First-principles data

Within HSE, C on O's site next to Mo on In's site in bixbyite In2O3 (Ia-3) (remark: the host may rearrange around C_O–Mo_In(+8); C_O–Mo_In(+8) may not be converged; a level of C_O–Mo_In may be missing) is found to have a metastable transition level above valence band (+8/+7) of 0.63 eV and a metastable transition level below conduction band (+8/+7) of 1.97 eV.
Within rev-vdW-DF2, tetragonal SrSbSe2F (P4/nmm) is found to have a volume of 24.2 Å³/atom.
Within r2SCAN shifted to the HSE06 gap, orthorhombic SrAcAl3O7 (Cmm2) is found to have a refractive index at 589 nm (along a) of 1.73, a refractive index at 589 nm (along b) of 1.74 and a refractive index at 589 nm (along c) of 1.73.
Ba2PtGaN (P21/m) was studied in r2SCAN+rVV10, where its electrons per atom (filled shells, Ba 5p) equals 5.9, its band centre from the Fermi level (filled shells, Ba 5p) equals -13.84 eV, its electrons per atom (filled shells, Pt 5d) equals 9.3, its band centre from the Fermi level (filled shells, Pt 5d) equals -3.17 eV, its electrons per atom (filled shells, Ga 4s) equals 1.3 and its band centre from the Fermi level (filled shells, Ga 4s) equals -6.53 eV.
Sr0.5Ca0.5SnO3/KTaO3 on Sr0.5Ca0.5SnO3(001) was studied in a dielectric-dependent hybrid+SOC, where its hole barrier from the first layer into the second equals -0.514 eV, its calculated first layer's gap equals 4.62 eV and its calculated second layer's gap equals 3.75 eV.
tetragonal MnGaRhO6 (P42nm) was studied in HSE, where its sizes of the largest moments within atomic spheres (Mn) equals 2.63 μB, its sizes of the largest moments within atomic spheres (Rh) equals 0.88 μB and its sizes of the largest moments within atomic spheres (O) equals 0.17 μB.
tetragonal Nb2Co (I4/mcm) (+3% (110) biaxial strain) was studied in r²SCAN, where its lowest optical phonon at the zone centre (negative if imaginary) equals 124.0 cm⁻¹.
Within GGA-PBEsol, tetragonal Zr2Si3C5 (I-4m2) is found to have a formation energy of -0.07 eV/atom.
Within r2SCAN+rVV10 shifted to the HSE06 gap, triclinic ZnIn2Te3Se (P1) is found to have a refractive index at 589 nm (at 54° from a) of 3.27, a refractive index at 589 nm (at 8° from c) of 3.40 and a refractive index at 589 nm (at 39° from b) of 3.45.
Within HSE, tetragonal ZrAl2Ga (P4/mmm) (using the ZrZn2Ga cell parameters) is found to have a density of states within about 0.2 eV of the Fermi level of 0.393 states/eV per atom and a mean Fermi velocity of 7.822 10⁵ m/s.
Within HSE, α-Sm2S3 (Pnma) (no spin) (remark: 4f levels left out) is found to have a calculated least direct gap of 1.49 eV. Measurements on Sm2S3 (orthorhombic, Pnma) find a band gap of 1.71 eV.
monoclinic Rb3Bi3Te2SSe3 (Cm) was studied in PET-OMat-S (machine-learned potential) (remark: without LO-TO splitting), where its highest zone-center phonon equals 185 cm-1.